{"compound": "GeClF", "space_group": "#62", "method": "r²SCAN+D4", "magnetic moment [μB per formula unit]": 0.00}
{"compound": "Mg15Si", "space_group": "#187", "method": "DFT (r2SCAN)", "total magnetization [μB per formula unit]": 0.00}
{"compound": "NiMnCeGe2", "space_group": "#119", "method": "DFT (LDA)", "remark": "another spin order may be lower", "magnetic moment [μB per formula unit]": 3.28}
{"compound": "Gd2YZn6Al6", "space_group": "Fmmm", "method": "DFT (r2SCAN)", "remark": "another spin order may be lower", "total magnetic moment [μB per formula unit]": 14.31}
{"compound": "Li4SrCa5", "space_group": "R-3m", "method": "PBE+D3", "magnetic moment [μB/formula unit]": 0.00}
{"compound": "InBaTl3I6", "space_group": "#107", "method": "r²SCAN+rVV10", "net magnetic moment [μB per formula unit]": 0.00}
{"compound": "ZnYAsS", "space_group": "#156", "method": "hybrid DFT (HSE06)", "total magnetic moment [μB/formula unit]": 0.00}
{"compound": "SrZnOTe", "space_group": "R3m", "method": "DFT (r2SCAN)", "total spin moment [μB per formula unit]": 0.00}
{"compound": "Sn8Ga7Pt8Os", "space_group": "#216", "method": "DFT (r2SCAN)", "net moment [μB/formula unit]": 0.00}
{"compound": "Lu3LiO5", "space_group": "#63", "method": "hybrid DFT (HSE06)", "total magnetization [μB per formula unit]": 0.00}
{"compound": "GaMg2SbN4", "space_group": "#31", "method": "hybrid DFT (HSE06)", "magnetic moment [μB/formula unit]": 0.00}
{"compound": "La4PtSi5O18", "space_group": "P1", "method": "DFT (r2SCAN)", "magnetic moment per formula unit [μB]": 0.00}
{"compound": "Ru2MnAs", "space_group": "#225", "method": "DFT (LDA)", "remark": "other calculations of this phase find no net moment", "magnetic moment [μB/formula unit]": 3.89}
{"compound": "Cu5Au6", "space_group": "Immm", "method": "DFT (LDA)", "net moment [μB/formula unit]": 0.00}
{"compound": "SmSI", "space_group": "#59", "method": "r²SCAN+rVV10", "remark": "4f moments left out", "total magnetic moment [μB/formula unit]": 0.00}
{"compound": "PdNbGe", "space_group": "#62", "method": "DFT (r2SCAN)", "total magnetic moment [μB per formula unit]": 0.00}
{"compound": "LuNi3", "space_group": "P-4m2", "method": "DFT (r2SCAN)", "total magnetic moment [μB per formula unit]": 0.71}
{"compound": "Cr2Ti2HfN5", "space_group": "#160", "method": "r²SCAN+rVV10", "remark": "another spin order may be lower", "total magnetic moment per formula unit [μB]": 5.23}
{"compound": "GdVO4", "space_group": "I41/a", "method": "DFT (r2SCAN)", "remark": "other calculations of this phase find no net moment", "net magnetic moment [μB/formula unit]": 7.00}
{"compound": "Ga8CuMnRh6", "space_group": "#139", "method": "N12", "remark": "another spin order may be lower", "net magnetic moment [μB/formula unit]": 1.91}
{"compound": "PbLiOBr", "space_group": "#129", "method": "DFT (r2SCAN)", "net magnetic moment [μB per formula unit]": 0.00}
{"compound": "Ge3MoO6", "space_group": "Ia-3", "method": "r²SCAN+U", "net moment m per formula unit [μB]": 0.00}
{"compound": "Ni31Si12", "space_group": "#150", "method": "optB88-vdW", "total spin moment [μB/formula unit]": 0.00}
{"compound": "Ni5Pd3", "space_group": "P4/mmm", "method": "DFT (r2SCAN)", "remark": "the magnetic order is undecided", "net moment per formula unit [μB]": 4.50}
{"compound": "R-niobia", "space_group": "#12", "method": "DFT (r2SCAN)", "magnetic moment per formula unit [μB]": 0.00}
{"compound": "Ga3Co6Nb2Ta", "space_group": "#71", "method": "DFT (r2SCAN)", "remark": "another spin order may be lower", "total spin moment [μB per formula unit]": 6.0}
{"compound": "NiCr3Ge4", "space_group": "#146", "method": "DFT (r2SCAN)", "magnetic moment [μB per formula unit]": 0.00}
{"compound": "YFe2Al2C", "space_group": "P4/mmm", "method": "DFT (r2SCAN)", "total magnetic moment [μB/formula unit]": 0.00}
{"compound": "Ti2Cs2GeO7", "space_group": "#113", "method": "r²SCAN+rVV10", "net magnetic moment [μB per formula unit]": 0.00}
{"compound": "lithium iron(III) oxide", "space_group": "#58", "method": "hybrid DFT (HSE06)", "total spin moment per formula unit [μB]": 0.00}
{"compound": "ReSnS2Se2", "space_group": "#12", "method": "r²SCAN+rVV10", "remark": "another spin order may be lower", "total spin moment [μB/formula unit]": 2.56}
{"compound": "NaLi2NbO4", "space_group": "P3121", "method": "hybrid DFT (HSE06)", "net moment per formula unit [μB]": 0.00}